Cu2MgSiSe2.5S1.5 (space group No. 31), random mixed crystal by r²SCAN -> average first-neighbour Cu–Se interatomic distance 2.42 Å, average first-neighbour Cu–S interatomic distance 2.30 Å, average first-neighbour Mg–Se interatomic distance 2.58 Å, average first-neighbour Mg–S interatomic distance 2.48 Å, average first-neighbour Si–Se interatomic distance 2.29 Å, average first-neighbour Si–S interatomic distance 2.16 Å
Cr1.5Nb0.5B3 (space group Cmcm), random alloy by r²SCAN -> average first-neighbour Cr–B interatomic distance 2.30 Å, average first-neighbour Nb–B interatomic distance 2.35 Å
Sr0.65Ca0.35WO4 (space group I41/a), random alloy by r²SCAN -> average first-neighbour Sr–O interatomic distance 2.58 Å, average first-neighbour Ca–O interatomic distance 2.50 Å
SrW0.35Mo0.65O4 (space group No. 88), random mixed crystal by r²SCAN -> average first-neighbour W–O interatomic distance 1.79 Å, average first-neighbour Mo–O interatomic distance 1.77 Å
LaV0.75Cr0.25O3 (space group No. 62), random mixed crystal by r2SCAN+U -> average first-neighbour V–O interatomic distance 2.01 Å, average first-neighbour Cr–O interatomic distance 1.99 Å
AgIn0.75Ga0.25Se2 (space group No. 122), random mixed crystal by r2SCAN+rVV10 -> average first-neighbour In–Se interatomic distance 2.60 Å, average first-neighbour Ga–Se interatomic distance 2.42 Å
CdSeTe (Te content 25%) (space group No. 186), random mixed crystal by r2SCAN+rVV10 -> average first-neighbour Cd–Se interatomic distance 2.65 Å, average first-neighbour Cd–Te interatomic distance 2.80 Å
Gd0.125Y0.875TaO4 (space group No. 15), random mixed crystal by r²SCAN -> average first-neighbour Gd–O interatomic distance 2.39 Å, average first-neighbour Y–O interatomic distance 2.36 Å